DFT results

[r2SCAN+rVV10 with HSE06 band edges] MoB (001) (I4₁/amd)/SrS (100) (Fm3̄m) stack, lattice match 2 (remark: this method failed a lab check: a barrier's change between two metals on one substrate): φBn = 1.28 eV, φBp = 2.14 eV
[r2SCAN with HSE06 band edges] BeCu/SiGe (001) contact (remark: this method failed its lab check): φBn = 0.67 eV, φBp = 0.36 eV
[r2SCAN+rVV10 with HSE06 band edges] Ce (001) bonded to CaF₂ (111): φBn = 2.19 eV
[r2SCAN+rVV10 with HSE06 band edges] monolayer WSi2N4 on CuZn(110) (remark: this method failed a lab check: a barrier's change between two contacts, against spectra): φBn = 1.472 eV, φBp = 1.222 eV
[r2SCAN with hybrid band edges] amorphous Y0.7Ta0.3O1.8 on 4H-SiC (remark: a learned potential made the glass; this method failed a lab check: barrier for electrons): conduction band discontinuity ΔEc (positive if higher in Y₀.₇Ta₀.₃O₁.₈) = 0.283 eV
[r2SCAN+rVV10 with HSE06 band edges] P41212 Ti5Si4(001) on Fm-3m RbCl(100) (remark: this method failed a lab check: a barrier's change between two metals on one substrate): φBn = 0.922 eV, φBp = 5.37 eV
[r2SCAN+rVV10 with HSE06 band edges] Mo (110) bonded to MgF₂ (101): φBn = 3.06 eV
[r2SCAN+rVV10 with HSE06 band edges] In (001) (I4/mmm)/Cu₂CdSiSe₄ (010) (Pmn2₁) stack (remark: this method failed a lab check: a barrier's change between two metals on one substrate): φBn = 0.32 eV, φBp = 1.25 eV
[r2SCAN+rVV10 with HSE06 band edges] R32 Ni3Se2(01-12) on P212121 BaSiO3(001) (remark: this method failed a lab check: a barrier's change between two metals on one substrate): φBn = 3.95 eV, φBp = 2.51 eV
[r2SCAN+rVV10 with HSE06 band edges] AlB₂ (101̄2) (P6/mmm)/YVO₄ (100) (I4₁/amd) stack (remark: this method failed a lab check: a barrier's change between two metals on one substrate): φBn = 0.440 eV, φBp = 4.01 eV
[r2SCAN with HSE06 band edges] Zr₃Ga₂/SiGe (110) contact (remark: this method failed its lab check): φBn = 0.50 eV, φBp = 0.53 eV
[r2SCAN+rVV10 with HSE06 band edges] Pm-3m SrTl(110) on F-43m TiNiSn(110) (remark: this method failed a lab check: a barrier's change between two metals on one substrate): φBn = 0.0357 eV, φBp = 0.560 eV